| crystal | symmetry | functional | result |
|---|---|---|---|
| La3Pd3Ga8 | Immm | r2SCAN | plasma frequency 2.73 eV; rms band velocity at the Fermi level 3.64 ×10⁵ m/s; bulk resistivity × electron mean free path 27.8 ×10⁻¹⁶ Ω m²; min. plasma freq. 2.50 eV; plasma frequency along the direction where it is highest 3.01 eV; product of resistivity and electron mean free path along the most favourable axis 24.7 ×10⁻¹⁶ Ω m² |
| orthorhombic YbSeO4 | Cmcm | r2SCAN | plasma frequency 0.87 eV; rms band velocity at the Fermi level 0.98 ×10⁵ m/s; bulk resistivity × electron mean free path 142 ×10⁻¹⁶ Ω m²; min. plasma freq. 0.75 eV; plasma frequency along the direction where it is highest 1.03 eV; product of resistivity and electron mean free path along the most favourable axis 98.7 ×10⁻¹⁶ Ω m² |
| monoclinic MnRhTe4 | P2/m | r²SCAN+rVV10 | plasma frequency 2.90 eV; rms band velocity at the Fermi level 4.91 ×10⁵ m/s; bulk resistivity × electron mean free path 30.4 ×10⁻¹⁶ Ω m²; min. plasma freq. 2.16 eV; plasma frequency along the direction where it is highest 3.40 eV; product of resistivity and electron mean free path along the most favourable axis 22.3 ×10⁻¹⁶ Ω m² |
| orthorhombic Ca2Pd2Al | Immm | r2SCAN | plasma frequency 4.44 eV; rms band velocity at the Fermi level 6.35 ×10⁵ m/s; bulk resistivity × electron mean free path 17.7 ×10⁻¹⁶ Ω m²; min. plasma freq. 2.69 eV; plasma frequency along the direction where it is highest 6.34 eV; product of resistivity and electron mean free path along the most favourable axis 9.72 ×10⁻¹⁶ Ω m² |
| tetragonal CaLa2Mg5 | I4/mmm | r2SCAN | plasma frequency 3.03 eV; rms band velocity at the Fermi level 3.58 ×10⁵ m/s; bulk resistivity × electron mean free path 21.2 ×10⁻¹⁶ Ω m²; min. plasma freq. 2.50 eV; plasma frequency along the direction where it is highest 3.27 eV; product of resistivity and electron mean free path along the most favourable axis 18.7 ×10⁻¹⁶ Ω m² |
| hexagonal LaCuZn3 | P63/mmc | r2SCAN | plasma frequency 4.00 eV; rms band velocity at the Fermi level 4.86 ×10⁵ m/s; bulk resistivity × electron mean free path 15.9 ×10⁻¹⁶ Ω m²; min. plasma freq. 3.66 eV; plasma frequency along the direction where it is highest 4.61 eV; product of resistivity and electron mean free path along the most favourable axis 11.6 ×10⁻¹⁶ Ω m² |
| orthorhombic Ta2NbRuPt2 | Pmma | r2SCAN | plasma frequency 3.97 eV; rms band velocity at the Fermi level 3.77 ×10⁵ m/s; bulk resistivity × electron mean free path 13.2 ×10⁻¹⁶ Ω m²; min. plasma freq. 2.51 eV; plasma frequency along the direction where it is highest 5.19 eV; product of resistivity and electron mean free path along the most favourable axis 8.40 ×10⁻¹⁶ Ω m² |
| tetragonal Ti3TaNi2 | P4/mmm | r2SCAN | plasma frequency 3.64 eV; rms band velocity at the Fermi level 2.68 ×10⁵ m/s; bulk resistivity × electron mean free path 11.1 ×10⁻¹⁶ Ω m²; min. plasma freq. 2.98 eV; plasma frequency along the direction where it is highest 3.93 eV; product of resistivity and electron mean free path along the most favourable axis 9.54 ×10⁻¹⁶ Ω m² |
| TiP2 | I4/mcm | r2SCAN | plasma frequency 2.98 eV; rms band velocity at the Fermi level 5.65 ×10⁵ m/s; bulk resistivity × electron mean free path 31.4 ×10⁻¹⁶ Ω m²; min. plasma freq. 2.64 eV; plasma frequency along the direction where it is highest 3.57 eV; product of resistivity and electron mean free path along the most favourable axis 22.1 ×10⁻¹⁶ Ω m² |
| G-phase Ti6Ni7Al16 | - | r2SCAN | plasma frequency 2.43 eV; rms band velocity at the Fermi level 3.08 ×10⁵ m/s; bulk resistivity × electron mean free path 29.4 ×10⁻¹⁶ Ω m² |
| Sr6MgAu | Amm2 | r2SCAN | plasma frequency 2.08 eV; rms band velocity at the Fermi level 2.98 ×10⁵ m/s; bulk resistivity × electron mean free path 36.9 ×10⁻¹⁶ Ω m²; min. plasma freq. 1.86 eV; plasma frequency along the direction where it is highest 2.36 eV; product of resistivity and electron mean free path along the most favourable axis 29.2 ×10⁻¹⁶ Ω m² |
| monoclinic RbK2Cu2Cl6 | C2/m | r²SCAN+U+rVV10 | plasma frequency 0.94 eV; rms band velocity at the Fermi level 1.57 ×10⁵ m/s; bulk resistivity × electron mean free path 88.2 ×10⁻¹⁶ Ω m²; min. plasma freq. 0.06 eV; plasma frequency along the direction where it is highest 1.63 eV; product of resistivity and electron mean free path along the most favourable axis 29.7 ×10⁻¹⁶ Ω m² |
| rhombohedral SrCr3(BO3)4 | R32 | r²SCAN+U | plasma frequency 0.69 eV; rms band velocity at the Fermi level 0.86 ×10⁵ m/s; bulk resistivity × electron mean free path 93.6 ×10⁻¹⁶ Ω m²; min. plasma freq. 0.64 eV; plasma frequency along the direction where it is highest 0.78 eV; product of resistivity and electron mean free path along the most favourable axis 75.6 ×10⁻¹⁶ Ω m² |
| tetragonal Ni9SnSi2 | P4/mmm | r2SCAN | plasma frequency 1.92 eV; rms band velocity at the Fermi level 1.93 ×10⁵ m/s; bulk resistivity × electron mean free path 30.8 ×10⁻¹⁶ Ω m²; min. plasma freq. 1.60 eV; plasma frequency along the direction where it is highest 2.07 eV; product of resistivity and electron mean free path along the most favourable axis 26.9 ×10⁻¹⁶ Ω m² |
| hexagonal Y3Zr3IrTe2 | P-62m | r2SCAN | plasma frequency 2.78 eV; rms band velocity at the Fermi level 3.13 ×10⁵ m/s; bulk resistivity × electron mean free path 20.4 ×10⁻¹⁶ Ω m²; min. plasma freq. 1.63 eV; plasma frequency along the direction where it is highest 4.22 eV; product of resistivity and electron mean free path along the most favourable axis 8.99 ×10⁻¹⁶ Ω m² |
| orthorhombic YRhCu | Cmcm | r2SCAN | plasma frequency 4.52 eV; rms band velocity at the Fermi level 5.66 ×10⁵ m/s; bulk resistivity × electron mean free path 14.7 ×10⁻¹⁶ Ω m²; min. plasma freq. 4.03 eV; plasma frequency along the direction where it is highest 4.89 eV; product of resistivity and electron mean free path along the most favourable axis 12.6 ×10⁻¹⁶ Ω m² |